Simulation summary

| Crystal | Space group | Case | Theory | Remark | Result |
|---|---|---|---|---|---|
| cadmium zinc lead antimonide CdZnPb₂Sb₄ | I4̄ | - | GGA-PBEsol | - | formation energy per atom 0.11 eV atom⁻¹ |
| Ba₄TeSeI₂ | P2/m | at 300 K | r2SCAN+rVV10 | metallic, and in good metals electrons carry most of the heat; the lattice part leaves out scattering by electrons, so may be too high | κ_lat 5.8 W m-1 K-1; isotopically pure lattice thermal conductivity 5.8 W m-1 K-1; κph with boundary scattering for 100 nm grains 4.3 W m-1 K-1; lattice thermal diffusivity αL 5.7 mm²/s; CV 1.01 MJ/(m³ K); heat-capacity-weighted mean anharmonic linewidth relative to frequency (%) 1.2 |
| BaSrZn4 | Immm | neutral Zn vacancy, Zn-rich | r²SCAN | - | E_f 0.69 eV |
| ferroelectric lithium niobate | - | Y on the Nb site (Y_Nb), 1 in 8 | r2SCAN+rVV10 | - | total spin moment ms of the cell 2 μB; maximum spin magnetic moment on a single atom 0.739 μB |
| intermetallic Ba₂Cu₆GaAl | R3̄m | - | r²SCAN | - | ρλ along the worst axis 20.3 ×10⁻¹⁶ Ω m² |
| Ca2MnWO6 | P21/c | - | GGA-PBEsol | - | net magnetic moment μ 0.50 μB/atom |
| scandium titanium niobium nitride Sc₃TiNb₃N₈ | R3̄m | - | r²SCAN | - | reflectance at 450 nm 38 %; reflectance at 550 nm 31 %; reflectance at 633 nm 30 %; reflectance at 650 nm 30 % |
| yttrium rhodium silicide Y₂Rh₁₂Si₇ | P3̄ | - | r²SCAN | - | C11 323 GPa; C12 153 GPa; C13 159 GPa; C33 275 GPa; C44 125 GPa; C14 -2.3 GPa |